Simulation summary

Task: estimate the revPBE+D3 result for inverse spinel NiFe2O4 (Imma) (remark: D3 may have made this false; in the model cell's axes, which needn't be the real crystal's).
Answer: elastic stiffness coefficient c11 266 GPa, elastic stiffness coefficient c12 126 GPa, elastic stiffness coefficient c13 140 GPa, elastic stiffness coefficient c33 248 GPa, elastic stiffness coefficient c44 64.5 GPa and elastic stiffness coefficient c66 50.2 GPa

Task: estimate the rev-vdW-DF2 result for tetragonal sodium tetrahydridoborate (P4_2/nmc, tetragonal) (remark: in the model cell's axes, which needn't be the real crystal's).
Answer: elastic stiffness coefficient c11 42.0 GPa, elastic stiffness coefficient c12 8.1 GPa, elastic stiffness coefficient c13 11.4 GPa, elastic stiffness coefficient c33 46.3 GPa, elastic stiffness coefficient c44 9.3 GPa and elastic stiffness coefficient c66 8.6 GPa

Q: What does PET-OMAD-S (machine-learned potential) give for hexagonal CaPdO3 (P6_3mc, hexagonal) (remark: doubtful: the cell is unstable against strain in DFT)?
A: The elastic stiffness coefficient c11 is 73.23 GPa, the elastic stiffness coefficient c12 is 23.68 GPa, the elastic stiffness coefficient c13 is 15.13 GPa, the elastic stiffness coefficient c33 is 259.3 GPa and the elastic stiffness coefficient c44 is -43.32 GPa.

Q: What does DFT (PBEsol) give for hexagonal InRuAs (P-62m, hexagonal) (remark: doubtful: the cell is unstable against strain in DFT)?
A: The elastic stiffness coefficient c11 is 152.6 GPa, the elastic stiffness coefficient c12 is 135.5 GPa, the elastic stiffness coefficient c13 is 104.7 GPa, the elastic stiffness coefficient c33 is 196.9 GPa and the elastic stiffness coefficient c44 is -147.6 GPa.

Q: What does SevenNet-0 (machine-learned potential) give for rhombohedral PRhF6 (R-3, rhombohedral)?
A: The elastic stiffness coefficient c11 is 20.23 GPa, the elastic stiffness coefficient c12 is 50.54 GPa, the elastic stiffness coefficient c13 is 34.18 GPa, the elastic stiffness coefficient c33 is 66.06 GPa and the elastic stiffness coefficient c44 is -28.70 GPa.

Q: What does MS2 give for cubic nickel(II) chromite (Fd-3m, cubic) (remark: in the listed cell's axes, as a mean over any domains of the calculated Imma structure)?
A: The elastic stiffness coefficient c11 is 260 GPa, the elastic stiffness coefficient c12 is 162 GPa, the elastic stiffness coefficient c13 is 162 GPa, the elastic stiffness coefficient c33 is 260 GPa, the elastic stiffness coefficient c44 is 79.2 GPa and the elastic stiffness coefficient c66 is 79.2 GPa.
Experiment gives it a C11 of 252 GPa (spinel), a C12 of 140 GPa (spinel) and a C44 of 83.5 GPa (spinel).

Task: estimate the SevenNet-l3i5 (machine-learned potential) result for tetragonal NbPt (P4/nmm, tetragonal) (fixed NbCu cell).
Answer: elastic stiffness coefficient c11 277.6 GPa, elastic stiffness coefficient c12 290.2 GPa, elastic stiffness coefficient c13 245.6 GPa, elastic stiffness coefficient c33 317.3 GPa and elastic stiffness coefficient c44 96.01 GPa

Q: What does r2SCAN meta-GGA give for sillenite-type Bi12GeO20?
A: The elastic stiffness coefficient c11 is 122 GPa, the elastic stiffness coefficient c33 is 122 GPa and the elastic stiffness coefficient c44 is 25.3 GPa.
Experimentally, it has a C11 of 126 GPa and a C44 of 25.5 GPa (cubic, single crystal).